Computed values

Ba2CaCl6 (space group Immm)
functional: r2SCAN+rVV10
electron effective mass me* along the b direction: 0.83 m_e
effective mass of electrons along the crystallographic a axis: 1.3 m_e
electron effective mass along [001]: 2.4 m_e

GdKGe2O6 (space group C2/c, monoclinic)
functional: r2SCAN
electron mass 5° off the c-axis: 0.40 m_e
electron eff. mass (5° off the (100) normal): 0.52 m_e
electron effective mass me* along the b direction: 0.58 m_e

AgCs3S2 (space group R-3c, rhombohedral)
functional: r2SCAN+rVV10
electron effective mass in the ab plane: 0.57 m_e
electron effective mass along [001]: 0.32 m_e

FePCl8 (space group Pbcm, orthorhombic)
functional: r2SCAN+U+rVV10
effective mass of electrons along the crystallographic a axis: 15 m_e

AgYBaS3 (space group Cmcm, orthorhombic)
functional: r2SCAN
effective mass of electrons along the crystallographic a axis: 0.44 m_e
electron effective mass me* along the b direction: 1.0 m_e
electron effective mass along [001]: 1.1 m_e

YSr2TlBr8 (space group P2/m, monoclinic)
functional: r2SCAN+rVV10
effective electron mass at 21° to the [101] direction: 3.5 m_e
electron eff. mass (23° off the (100) normal): 8.1 m_e

SnRbF5 (space group C2/c, monoclinic)
functional: r2SCAN
electron effective mass along [001]: 0.66 m_e
electron effective mass perpendicular to the bc plane: 0.91 m_e
electron effective mass me* along the b direction: 0.94 m_e

PuNaS2 (space group R-3m, rhombohedral)
functional: r2SCAN
electron effective mass in the ab plane: 7.7 m_e

LiIO2F2 (space group Cmcm, orthorhombic)
functional: r2SCAN
effective mass of electrons along the crystallographic a axis: 0.67 m_e
electron effective mass along [001]: 1.5 m_e
electron effective mass me* along the b direction: 28 m_e

TmBaLiTe3 (space group Cmcm, orthorhombic)
functional: r2SCAN+rVV10
effective mass of electrons along the crystallographic a axis: 0.26 m_e
electron effective mass me* along the b direction: 0.54 m_e
electron effective mass along [001]: 0.74 m_e

Pu3NH5 (space group C2/c, monoclinic)
functional: r2SCAN
electron mass 2° off the c-axis: 2.7 m_e
electron effective mass me* along the b direction: 4.7 m_e
electron eff. mass (2° off the (100) normal): 11 m_e

In2ZrF11 (space group Ibam)
functional: r2SCAN
electron effective mass me* along the b direction: 14 m_e

Ga3Na8RbP6 (space group Pnma, orthorhombic)
functional: r2SCAN
electron effective mass me* along the b direction: 0.63 m_e
electron effective mass along [001]: 2.4 m_e
effective mass of electrons along the crystallographic a axis: 7.3 m_e

Nb3CuRbCl9 (space group P-1, triclinic)
functional: r2SCAN
me* (12° from c*): 17 m_e
effective electron mass at 12° to the [1−10] direction: 20 m_e
effective electron mass at 3° to the [110] direction: 27 m_e

Ag3MoO3F3 (space group R3)
functional: r2SCAN
electron effective mass in the ab plane: 0.77 m_e
electron effective mass along [001]: 19 m_e

SnNaICl2 (space group P2_1/m, monoclinic)
functional: r2SCAN+rVV10
electron effective mass me* along the b direction: 0.57 m_e
electron effective mass along [001]: 1.3 m_e
electron effective mass perpendicular to the bc plane: 10 m_e

Mn5NiO12 (space group C2/m, monoclinic)
functional: r2SCAN+U+rVV10
conduction-band effective mass at 6° from the a axis: 2.4 m_e
electron effective mass me* along the b direction: 2.8 m_e
me* (6° from c*): 5.1 m_e

V2MgK2O7 (space group P4_2/mnm, tetragonal)
functional: r2SCAN
electron effective mass in the ab plane: 24 m_e

BaTi4N6 (space group Cmcm)
functional: r2SCAN
effective mass of electrons along the crystallographic a axis: 0.64 m_e
electron effective mass me* along the b direction: 2.2 m_e
electron effective mass along [001]: 2.7 m_e

RuZn3Tl2F12 (space group R-3m, rhombohedral)
functional: r2SCAN
electron effective mass along [001]: 15 m_e

Sr4BiNTe (space group I4mm)
functional: r2SCAN+rVV10
electron effective mass in the ab plane: 0.25 m_e
electron effective mass along [001]: 0.96 m_e

CoLiF6 (space group P-1, triclinic)
functional: r2SCAN+U
effective electron mass at 7° to the [110] direction: 9.1 m_e
me* (9° from c*): 27 m_e

P4O7Se (space group P-1, triclinic)
functional: r2SCAN+rVV10
electron mass 4° off the c-axis: 0.72 m_e
electron effective mass perpendicular to the bc plane: 2.7 m_e
electron effective mass me* along the b direction: 6.4 m_e

Sr4TeSe3 (space group P2/c)
functional: r2SCAN+rVV10
effective electron mass at 3° to the [101] direction: 0.38 m_e
electron effective mass me* along the b direction: 0.39 m_e
effective electron mass at 3° to the [10−1] direction: 0.40 m_e

AgCa2SbSe4 (space group P2/m, monoclinic)
functional: r2SCAN+rVV10
electron effective mass me* along the b direction: 0.15 m_e
effective electron mass at 11° to the [101] direction: 0.43 m_e
effective electron mass at 10° to the [10−1] direction: 0.69 m_e

KB3H8 (space group P21/m)
functional: r2SCAN
effective electron mass at 19° to the [101] direction: 1.2 m_e
electron effective mass me* along the b direction: 1.3 m_e
conduction-band effective mass at 21° from the a axis: 2.2 m_e

ordered MnTe0.75Se0.25 (space group P-6m2, hexagonal)
functional: r2SCAN
electron effective mass in the ab plane: 0.63 m_e
electron effective mass along [001]: 4.8 m_e

ordered Cd0.5Zn0.5Se (space group P-4m2, tetragonal)
functional: r2SCAN+rVV10
electron effective mass in the ab plane: 0.11 m_e
electron effective mass along [001]: 0.12 m_e

AuK2Rb3Sb2 (space group R-3m, rhombohedral)
functional: r2SCAN+rVV10
electron effective mass in the ab plane: 0.25 m_e
electron effective mass along [001]: 0.19 m_e

C17H9F4N (space group P-1, triclinic)
functional: r2SCAN+rVV10
electron effective mass me* (3° off the b-axis): 7.1 m_e
effective electron mass at 25° to the [101] direction: 32 m_e
effective electron mass at 21° to the [10−1] direction: 49 m_e

HgLiRbF4 (space group P2_1/m, monoclinic)
functional: r2SCAN
conduction-band effective mass at 4° from the a axis: 0.61 m_e
electron effective mass me* along the b direction: 0.62 m_e
me* (4° from c*): 0.92 m_e

CdK4AsP (space group R3m, rhombohedral)
functional: r2SCAN+rVV10
electron effective mass in the ab plane: 0.31 m_e
electron effective mass along [001]: 0.24 m_e